DFT results

FePtNiCu (space group I-4m2) was studied in LDA, where its cell volume (Z = 2) equals 94.06 Å³.
Within r²SCAN, Zr₂RhPt₉ (space group P4/mmm, tetragonal) is found to have a unit cell volume (Z = 1) of 190.6 Å³.
Within r2SCAN+U, Zn₂Fe₃O₆ (space group C2/m, monoclinic) is found to have a unit-cell volume of 232.5 Å³ and a number of formula units Z of 2.
GeSi3 (space group R3m) was studied in GFN1-xTB (tight binding), where its unit cell volume (hexagonal axes) equals 540.3 Å³ and its number of formula units Z equals 6.
Ca₄InSnP₂ (space group Amm2, orthorhombic) was studied in r2SCAN+rVV10, where its unit cell volume equals 451.2 Å³, its number of formula units Z equals 2 and its volume per atom equals 28.20 Å³.
dimagnesium silicate (space group I4/mmm, tetragonal) was studied in PBE+D3(BJ), where its volume of the unit cell equals 128.0 Å³ and its number of formula units Z equals 2.
Within r²SCAN, SnB2VO6 (space group R-3) is found to have a unit cell volume (hexagonal axes, Z = 3) of 325.5 Å³.
YInAlN₃ (space group C2/m, monoclinic) was studied in MS2, where its volume of the conventional unit cell (Z = 4) equals 289.7 Å³.
Sn2Ge3SSe4 (space group Cm) was studied in PBEsol, where its unit-cell volume equals 466.1 Å³ and its number of formula units Z equals 2.
BeZnO₂ (space group I4̄2d, tetragonal) was studied in SevenNet-0 (machine-learned potential), where its volume of the unit cell equals 148.8 Å³ and its number of atoms in the cell equals 16.
Within PBEsol, LuPaRh₂ (space group P2₁/c, monoclinic) is found to have a cell volume V of 314.9 Å³ and a number of formula units Z of 4.
Within r2SCAN+rVV10, La₃Au₃Sb₄ (space group I4̄3d, cubic) is found to have a unit cell volume (40 atoms) of 1052 Å³.